Computed values

| crystal | symmetry | method | remark | result |
|---|---|---|---|---|
| monoclinic Bi1 Ca1 O3 | P21/c | HSE06 + SOC | - | undoped Seebeck coefficient with scattering by density of states (900 K) -679 μV/K |
| monoclinic Sb2 Te5 | C2/m | r2SCAN + SOC | The undoped crystal's own electrons and holes change the coefficient by 10 μV/K or more up to 10¹⁹ per cm³ at 600 K and up to 10¹⁹ at 900 K, and the second set's often at heavier doping and lower temperature too. Those values, of which some even have their sign reversed, hang on the gap, and on giving electrons and holes the same relaxation time. r2SCAN usually makes a gap too narrow. HSE06 gives these bands a gap of 0.49 eV | undoped Seebeck coefficient with scattering by density of states (300 K) -344 μV/K; undoped Seebeck coefficient with scattering by density of states (600 K) -205 μV/K; undoped Seebeck coefficient with scattering by density of states (900 K) -141 μV/K |
| antiperovskite Ca3SnO | Pm-3m | r2SCAN + SOC | The undoped crystal's own electrons and holes change the coefficient by 10 μV/K or more up to 10¹⁸ per cm³ at 300 K, up to 10¹⁹ at 600 K and up to 10¹⁹ at 900 K, and the second set's often at heavier doping and lower temperature too. Those values hang on the gap, and on giving electrons and holes the same relaxation time. r2SCAN usually makes a gap too narrow. HSE06 gives these bands a gap of 0.23 eV | undoped Seebeck coefficient with scattering by density of states (600 K) 27 μV/K; undoped Seebeck coefficient with scattering by density of states (900 K) 25 μV/K |
| Cu2HgSnSe2S2 | C2 | r2SCAN + SOC | The undoped crystal's own electrons and holes change the coefficient by 10 μV/K or more up to 10¹⁹ per cm³ at 300 K, up to 10²⁰ at 600 K and up to 10²⁰ at 900 K, and the second set's often at heavier doping and lower temperature too. Those values, of which some even have their sign reversed, hang on the gap, and on giving electrons and holes the same relaxation time. r2SCAN can close a real gap. HSE06 gives these bands a gap of 0.49 eV | undoped Seebeck coefficient with scattering by density of states (300 K) -52 μV/K; undoped Seebeck coefficient with scattering by density of states (600 K) -39 μV/K; undoped Seebeck coefficient with scattering by density of states (900 K) -30 μV/K |
| orthorhombic As1 Rh1 S1 | Pca21 | HSE06 + SOC | - | undoped Seebeck coefficient with scattering by density of states (900 K) 227 μV/K |
| cubic Bi1 Co1 Ti1 | F-43m | r2SCAN + SOC | The undoped crystal's own electrons and holes change the coefficient by 10 μV/K or more up to 10¹⁹ per cm³ at 900 K, and the second set's often at heavier doping and lower temperature too. Those values hang on the gap, and on giving electrons and holes the same relaxation time. HSE06 gives these bands a gap of 1.10 eV | undoped Seebeck coefficient with scattering by density of states (600 K) 323 μV/K; undoped Seebeck coefficient with scattering by density of states (900 K) 92 μV/K |